DFT results

CoNi$_{2}$Si$_{4}$Ge$_{2}$ [Imm2] by MACE-MPA-0 (machine-learned potential) => volume of the conventional unit cell (18 atoms) 252.9 Å³, volume per atom 14.05 Å³